monoclinic K$_2$Ni$_2$Mo$_3$O$_{12}$ (P2$_1$/c) by r2SCAN+U → CBM effective mass 7.60 m₀
LuYS3 (Cmcm) by DFT (r2SCAN) → CBM effective mass 0.56 m₀